Calculated properties

| Crystal | Symmetry | Method | Result |
|---|---|---|---|
| GaRh2Mg4Si | P-6m2 | DFT (r2SCAN) | unscreened Drude ħω_p 5.47 eV; lowest of the three principal unscreened plasma energies 2.22 eV; lowest-energy plasmon 14.61 eV; −ε′/ε″ (633 nm) 0.03; opaque-surface solar absorptance α_sol 42 %; luminous transmittance T_lum for a 10 nm thin film 31 % |
| Ag2SbSe2S | Cmc21 | r²SCAN+rVV10 | unscreened Drude ħω_p 1.87 eV; lowest of the three principal unscreened plasma energies 1.74 eV; lowest-energy plasmon 14.94 eV; opaque-surface solar absorptance α_sol 68 %; luminous transmittance T_lum for a 10 nm thin film 66 %; energy width ΔE of the hyperbolic window 0.00 eV |